Simulation summary

compound & symmetry & theory & result \\
\hline
orthorhombic SnCl₂·H₂O & Pnma & DFT (r2SCAN) & volume of the conventional unit cell (24 atoms) 442.6 Å³ \\
CuBi3O6 & P2/m & MACE-MPA-0+D3(BJ) (machine-learned potential) & cell volume V 147.0 Å³; number of formula units Z 1; volume per atom 14.70 Å³ \\
TlCl & Fm-3m & DFT (PBE) & unit-cell volume 277.3 Å³; number of formula units Z 4; volume per atom 34.66 Å³ \\
tetragonal Au₂Ga₂Sr & P4/nmm & DFT (r2SCAN) & unit cell volume 213.8 Å³; number of atoms in the cell 10 \\
hexagonal Nb₅Ti & P6̄m2 & HISS & volume of the conventional unit cell 108.9 Å³; number of formula units Z 1 \\
Ba2Sb & I4/mmm & PET-MAD-S 1.6 (machine-learned potential) & conventional cell volume (Z = 4) 513.4 Å³ \\
rhombohedral CoGe₄Ni & R3̄m & DFT (r2SCAN) & unit cell volume (hexagonal axes, Z = 3) 267.1 Å³ \\
TiAl2 & Cmmm & PET-OMat-S (machine-learned potential) & unit cell volume 191.2 Å³; number of atoms in the cell 12 \\
tetragonal Ag₃Sc₂ & I4/mmm & HISS & unit cell volume (Z = 2) 194.4 Å³; volume per atom 19.44 Å³ \\
HfMnCoGe & F-43m & r2SCAN+rVV10 & cell volume (16 atoms) 210.1 Å³ \\
rhombohedral Pd₂RhSn₄ & R3̄m & DFT (r2SCAN) & unit cell volume (hexagonal axes) 437.9 Å³; number of atoms in the cell 21 \\
tetragonal manganese distannide & I4/mcm & DFT (PBE) & conventional cell volume 241.6 Å³; number of atoms in the cell 12 \\
RuNiCo6 & Pmm2 & DFT (PBEsol) & cell volume V 85.96 Å³; number of formula units Z 1 \\
zinc-blende BP & F-43m & GFN1-xTB (tight binding) & unit cell volume 95.74 Å³; number of atoms in the cell 8 \\
tetragonal BaLi₄MgTe₄ & I4̄m2 & DFT (r2SCAN) & unit cell volume (20 atoms) 561.0 Å³ \\
trigonal BiFS & P3m1 & rev-vdW-DF2 & unit cell volume 61.35 Å³; number of formula units Z 1; volume per atom 20.45 Å³ \\
trigonal C₃UZr₂ & P3̄m1 & DFT (r2SCAN) & volume of the conventional unit cell 83.70 Å³; number of atoms in the cell 6 \\
RuWO4N & P-421m & r2SCAN+rVV10 & unit cell volume (Z = 8) 618.8 Å³ \\
cubic Cs₂F₆FeNa & Fm3̄m & DFT (PBEsol) & unit cell volume 658.5 Å³; number of atoms in the cell 40 \\
hexagonal CdSe₆SiW₆ & P6̄ & PET-OMat-S (machine-learned potential) & volume of the unit cell 285.3 Å³; number of atoms in the cell 14; volume per atom 20.38 Å³ \\
rhombohedral Ga₃NaTe₅ & R32 & r2SCAN+rVV10 & volume of the unit cell (hexagonal axes, 108 atoms) 3302 Å³ \\
monoclinic BNi₃O₅ & P2/m & r2SCAN+U & cell volume V (Z = 2) 164.2 Å³ \\
tetragonal AlCuPd₂ & I4/mmm & DFT (r2SCAN) & conventional cell volume (Z = 2) 108.6 Å³ \\
orthorhombic Ba₂H₄Pd & Pnma & DFT (r2SCAN) & volume of the unit cell 473.8 Å³; number of atoms in the cell 28 \\